Simulation summary

According to DFT-r2SCAN, Ti4ZnGa11 [#99] has an imaginary dielectric function ε2 (interband only) at 0.5 eV of 29, an imaginary dielectric function ε2 (interband only) at 0.75 eV of 30, an imaginary dielectric function ε2 (interband only) at 1 eV of 32, an imaginary dielectric function ε2 (interband only) at 1.25 eV of 28, an imaginary dielectric function ε2 (interband only) at 1.5 eV of 27 and an imaginary dielectric function ε2 (interband only) at 2 eV of 29.

At the DFT-r2SCAN level, CaLa2Ni9 [#160] shows an E_form of -0.2 eV/atom.

At the r2SCAN + SOC level, CdSe [#186] (remark: The undoped crystal's own electrons and holes change the coefficient by 10 μV/K or more up to 10¹⁸ per cm³ at 900 K, and the second set's often at heavier doping and lower temperature too. Those values hang on the gap, and on giving electrons and holes the same relaxation time. r2SCAN usually makes a gap too narrow. HSE06 gives these bands a gap of 1.43 eV) shows a Seebeck coefficient α at 600 K without doping of -668 μV K⁻¹ and a Seebeck coefficient α at 900 K without doping of -452 μV K⁻¹.

At the TPSSh level, SiCO2Cl [C2/m] shows a calculated smallest direct gap of 2.385 eV.

At the DFT-r2SCAN level, Eu6Cl3F11 [#6] shows a crystal density of 5.84 g/cm^3, a cohesion energy of 5.22 eV/atom and a total DOS at the Fermi energy of 1.50 per eV per atom.

At the r2SCAN+rVV10 level, CsAg2SbSe4 [#23] shows an energy above the convex hull of 44 meV atom⁻¹, a cohesion energy of 3.03 eV/atom, a crystal density of 5.23 g/cm^3 and an energy of formation including the spin-orbit interaction of -0.439 eV/atom.

At the r2SCAN+rVV10 with HSE06 band edges level, tetragonal HfO2(100)/cubic Dy2O3(110) (remark: 4f levels left out) shows a ΔEv (HfO2 relative to Dy2O3) of 0.289 eV and a ΔEc (HfO2 relative to Dy2O3) of 1.10 eV.

At the DFT-r2SCAN level, SrCu4P2 [R-3m] shows a C11 of 181 GPa, a C12 of 76.5 GPa, a C13 of 53.0 GPa, a C33 of 154 GPa, a C44 of 29.5 GPa and a C14 of 31.1 GPa.

At the DFT-r2SCAN level, La2Ir3PtSb4 [#115] shows an E_form of -0.8 eV/atom.

According to DFT-r2SCAN, Rb2Hg(SeO3)2 [#166] has an rms displacement of Rb along c at 298 K of 0.136 angstrom, a root-mean-square displacement of rubidium perpendicular to the c axis at 298 K of 0.147 angstrom, an rms displacement of Hg along c at 298 K of 0.128 angstrom, a root-mean-square displacement of mercury perpendicular to the c axis at 298 K of 0.119 angstrom, an rms displacement of Se along c at 298 K of 0.120 angstrom and a root-mean-square displacement of selenium perpendicular to the c axis at 298 K of 0.117 angstrom.

At the DFT-r2SCAN level, Sc3Pd2Ag3 [#189] shows an unscreened Drude plasma energy of 3.72 eV, a minimum unscreened plasma energy over polarizations of 3.50 eV, a lowest bulk plasmon energy of 10.53 eV, a −ε′/ε″ (633 nm) of 0.39, a solar absorptivity of the opaque material of 40 % and a light transmittance τv of a 10 nm layer of 36 %.

According to DFT-r2SCAN, AgAl(SeO4)2 [C2/m] has an electron effective mass me* along the b direction of 0.39 m₀, an electron effective mass along a direction 16° from [101] of 0.52 m₀ and an electron effective mass along a direction 22° from [10−1] of 0.54 m₀.

At the r2SCAN shifted to the HSE06 gap + SOC level, BiAlSeCl4 [#82] shows an ordinary refractive index at 589 nm of 2.28 and a n (E ∥ c, λ = 589 nm) of 2.32.

According to HSE06 + SOC, p-type conduction in SrSnS3 [#62] has a Seebeck coefficient S at T = 300 K and doping concentration 1e+18 cm⁻³ of 613 μV K⁻¹, a Seebeck coefficient S at T = 300 K and doping concentration 1e+19 cm⁻³ of 415 μV K⁻¹, a Seebeck coefficient S at T = 300 K and doping concentration 1e+20 cm⁻³ of 218 μV K⁻¹ and a Seebeck coefficient S at T = 300 K and doping concentration 1e+21 cm⁻³ of 52 μV K⁻¹.

At the DFT-HSE06 level, La on Zr's site next to Sr on Zr's site in monoclinic ZrO2 [P21/c] (remark: shallow levels aren't counted) shows a lowest charge at which the defect is stable of -3 e.

According to DFT-r2SCAN, LaRh2P2 [P4/nmm] has an imaginary part of the relative permittivity at 633 nm of 17.

At the DFT-r2SCAN level, Sr2Ni4InGe3 [P-4m2] shows an imaginary dielectric function ε2 (interband only) at 3 eV of 7.5 and an imaginary dielectric function ε2 (interband only) at 5 eV of 6.0.

At the DFT-r2SCAN level, Sc2Pt2Ga3Ge [#8] shows a Vzz at the Ge nucleus of 3.06 ×10²¹ V/m², an EFG asymmetry (Ge) of 0.98, a Ge quadrupolar coupling constant CQ (absolute value) of 14.5 MHz and a highest Ge NQR frequency of 2.22 MHz.

According to r2SCAN+rVV10 with HSE06 band edges, Nb substituting for Hf (Nb_Hf) in 1T-HfS2 [#164] (in the growth that favours it most) has a defect formation energy of the -1 charge state for EF at the valence band edge of 2.22 eV.

According to r2SCAN+U, Y2ZnCrO6 [#2] has a compression modulus of 167 GPa.

According to r2SCAN+rVV10 with HSE06 band edges, Li substituting for Zn (Li_Zn) in MgZnSe2 [#160] (in the growth that favours it most) (remark: further charges may be stable) has a defect formation energy at mid-gap of 0.19 eV.

At the r2SCAN with hybrid band edges level, a film of Ti0.9Sr0.1O1.9 on GaN (remark: a learned potential made the glass) shows a ΔEv (GaN relative to Ti0.9Sr0.1O1.9) of 0.844 eV.

At the DFT-r2SCAN level, CsCmO3 [#221] shows a Vzz at the Cs nucleus of 0.00 ×10²¹ V/m², a principal EFG component Vzz at the Cm nucleus of 0.00 ×10²¹ V/m², a Vzz at the O nucleus of 7.65 ×10²¹ V/m², an EFG asymmetry (O) of 0.00, an O quadrupolar coupling constant CQ (absolute value) of 4.73 MHz and a highest O NQR frequency of 1.42 MHz.

At the DFT-r2SCAN level, HoNiGe2 [#63] shows a lightness in the CIE L*a*b* color space of 75, a CIELAB a* of 2, a CIELAB yellow-blue coordinate b* of 0.00 and a C* (CIELAB color) of 2.

At the DFT-PBEsol level, Cs4BaCaCl4IBr3 [Amm2] shows a V/N of 41 Å3/atom.

At the DFT-r2SCAN level, crystalline Ta3Ir on amorphous ZrO2 with 2 O/nm² between them (remark: a learned potential made the glass) shows a vacuum work function of the separated metal slab of 4.647 eV and a work per unit area to separate the interface without relaxation of 3.835 J m⁻².

At the HSE06, as a correction to r2SCAN+rVV10 level, the (001) face of Cd5Zn(OH)S5Cl [#6] shows a surface ionization potential from the HSE06 hybrid functional of 7.65 eV and a HSE06 electron affinity of the most stable surface of 5.20 eV.

At the r2SCAN+rVV10 level, BaTiAs2 [#63] (remark: has imaginary modes; may be too low, without LO-TO splitting) shows a phonon cut-off frequency ν_max of 329 cm⁻¹.

At the DFT-r2SCAN level, Zr6Zn5Al [#71] shows a mean Bader charge on zirconium atoms of 1.04 e, a mean Bader charge on zinc atoms of -1.04 e and a mean Bader charge on aluminum atoms of -1.05 e.

According to r2SCAN+rVV10, Ba2YScS5 [#36] (at 600 K) has a median mean free path Λ of thermal energy carriers of 14 nm, a median speed of heat-carrying phonons of 2.3 km s⁻¹ and a τ_median of heat-conducting phonons of 5.9 ps.

At the r2SCAN shifted to the HSE06 gap level, CsAtF2 [R-3m] shows a direct optical absorption onset E_onset at 1 μm⁻¹ of 5.13 eV, a calculated absorption onset relative to the band gap of 1.89 eV, a direct optical absorption onset E_onset at 10 μm⁻¹ of 5.91 eV, a direct contribution to the absorption coefficient at 589 nm of 0.00 per μm and a η_max of an ideal 0.5 μm thick solar cell (direct transitions only) of 0.2 %.

At the r2SCAN+rVV10 level, GeTaWS7 [#10] shows a V/N of 21 Å3/atom.